Q: What does r2SCAN+rVV10 give for C7H5KOS (C2/c)?
A: The mean on-site force constant Φ_ii of K is 38 N/m, the mean on-site force constant Φ_ii of H is 227 N/m, the mean on-site force constant Φ_ii of C is 765 N/m, the mean on-site force constant Φ_ii of O is 418 N/m and the mean on-site force constant Φ_ii of S is 177 N/m.

Task: estimate the TASK result for MgCd2HgTe4 (Pm).
Answer: calculated energy band gap 1.47 eV